Q: What does PET-OMAD-S (machine-learned potential) give for Be2PN3 in Cmc21?
A: The unit cell volume (24 atoms) is 187.4 Å³.